r2SCAN meta-GGA run on AgPd6Zn in P4/mmm finished: modulus of rigidity = 39.2 GPa, elastic modulus (E) = 109 GPa, ν = 0.39, density = 11.3 g cm⁻³, K = 165 GPa, A_U = 1.9
r2SCAN meta-GGA run on Ca4Ge3Pd in Pmm2 finished: real part ε_1 of the complex permittivity for 633 nm light = 7.4, ε″(633 nm) = 13
DFT-LDA run on AuCa2Ge4Pt3 in P-4m2, neutral Au self-interstitial (Au_i), 30-site supercell, all Δμ = 0 relative to the elemental phases (remark: doubtful: it includes the strain energy of another functional's geometry) finished: defect formation enthalpy ΔH_f = 1.35 eV
r2SCAN meta-GGA run on Be2CuGaSe4 (102) in I-4 finished: γ_surf = 0.49 J/m²